DFT results

compound & symmetry & system & functional & remark & result \\
\hline
Zn3Sn3Se4Te2 & C2/m & - & HSE06 & - & DOS within ~0.4 eV of E$_F$ 0.167 states/eV per atom \\
Mg$_3$WAs$_3$ & Cmcm & - & r2SCAN & - & DOS within ~0.4 eV of E$_F$ 0.346 states/eV per atom \\
ordered TiSi$_{1.25}$Ge$_{0.75}$ & Cm & - & optB88-vdW & - & DOS within ~0.4 eV of E$_F$ 0.322 states/eV per atom \\
AuCu$_2$GeTe$_4$ & Aem2 & - & PBEsol & - & DOS within ~0.4 eV of E$_F$ 0.404 states/eV per atom; ΔE vs. I$\bar{4}$2m order 5.529 meV atom⁻¹ \\
Sr$_2$ZrPdO$_6$ & P4/mmm & P4/mmm ordering, 33% unlike pairs & r2SCAN & - & DOS within ~0.4 eV of E$_F$ 0.591 states/eV per atom; ΔE vs. Fm$\bar{3}$m order 80.69 meV atom⁻¹ \\
YTaN$_2$ & P6$_3$/mmc & gadolinium substituting for yttrium, 1 of 8 replaced & SCAN+rVV10 & - & DOS within ~0.4 eV of E$_F$ 0.040 states/eV per atom; spin polarization near the Fermi level 8.61 %; total magnetization of the cell 7.027 μB; maximum site-projected spin moment 6.838 μB \\
Zr4CuC2N & R-3m & neutral C-on-N antisite, 32-atom cell & HSE06 & - & DOS within ~0.4 eV of E$_F$ 0.368 states/eV per atom \\
Ni$_8$PdAuSn$_2$ & P$\bar{1}$ & at 5 gigapascals & WC & - & DOS within ~0.4 eV of E$_F$ 1.285 states/eV per atom \\
Hf2CoNiSi2Ge2 & Pm & Pm order with 75% unlike pairs & PBEsol & - & DOS within ~0.4 eV of E$_F$ 0.409 states/eV per atom \\
Ti3FeIr2 & P4/mmm & - & HSE06 & - & DOS within ~0.4 eV of E$_F$ 0.409 states/eV per atom \\
Ca$_2$Pd$_3$Ga & R$\bar{3}$m & neutral gallium-on-palladium antisite, 24-atom supercell & AM05 & - & DOS within ~0.4 eV of E$_F$ 0.427 states/eV per atom \\
Ti$_4$GaC$_3$ & P6$_3$/mmc & -1% equibiaxial strain in (0001) & r2SCAN & - & DOS within ~0.4 eV of E$_F$ 0.248 states/eV per atom; strain energy per atom 3.558 meV atom⁻¹; mean biaxial stress (tension positive) -4.761 GPa \\
Au & Im-3m & Y substituting for Au, 1 in 32 & LDA & - & DOS within ~0.4 eV of E$_F$ 0.280 states/eV per atom \\
CaCdFe$_2$Ge$_4$O$_{12}$ & C2 & - & PBEsol & - & DOS within ~0.4 eV of E$_F$ 0.238 states/eV per atom; spin polarization near the Fermi level -92.27 %; maximum site-projected spin moment 3.609 μB; enthalpy of mixing ΔH$_{mix}$ from the C2/c end members CaFeGe$_2$O$_6$ and CdFeGe$_2$O$_6$ 2.070 meV atom⁻¹ \\
Ru$_2$InPb$_3$ & Fmmm & - & r2SCAN & - & DOS within ~0.4 eV of E$_F$ 0.789 states/eV per atom \\
pyrochlore Y$_2$V$_2$O$_7$ & - & ruthenium substituting for vanadium, 1 of 8 replaced & PBEsol & doubtful: the cell isn't fully relaxed & DOS within ~0.4 eV of E$_F$ 0.458 states/eV per atom; spin polarization near the Fermi level 94.15 %; total magnetization of the cell 5 μB; maximum site-projected spin moment 0.917 μB \\
WSn$_3$S$_6$Te$_2$ & P3m1 & - & PBEsol+SOC & - & DOS within ~0.4 eV of E$_F$ 0.226 states/eV per atom \\
Hf$_2$MoPt & P4/mmm & - & PBEsol & - & DOS within ~0.4 eV of E$_F$ 0.645 states/eV per atom \\
Al8N4P2SbAs & Cm & - & HSEsol & - & DOS within ~0.4 eV of E$_F$ 0.139 states/eV per atom \\
ordered In$_{0.5}$Ga$_{0.5}$S & I4/mcm & - & MN15-L & - & DOS within ~0.4 eV of E$_F$ 0.098 states/eV per atom \\
Ni$_3$Sb & I4/mmm & neutral antimony-site vacancy, 32-atom supercell & r2SCAN & - & DOS within ~0.4 eV of E$_F$ 1.121 states/eV per atom \\
Sc$_3$GaO & Cmcm & - & HSE06 & - & DOS within ~0.4 eV of E$_F$ 0.484 states/eV per atom \\
Zr$_6$Ta$_3$IrRh$_2$ & Cmmm & - & HSE06 & - & DOS within ~0.4 eV of E$_F$ 0.638 states/eV per atom; highest phonon frequency at q = 0 for the cell used in the calculation 217.6 cm-1; enthalpy of mixing ΔH$_{mix}$ from the P4/mmm end members Zr$_2$TaRh and Zr$_2$TaIr -4.584 meV atom⁻¹ \\
La$_6$BiSe$_8$ & Fm$\bar{3}$m & - & HSE06 & - & DOS within ~0.4 eV of E$_F$ 0.397 states/eV per atom \\